First-principles data

formula & space group & case & functional & total magnetic moment per atom [μ_B/atom] \\
\hline
silver ferrite (AgFeO2) & P6_3/mmc & spins up-up-down-down & DFT-PBEsol & 0.00 \\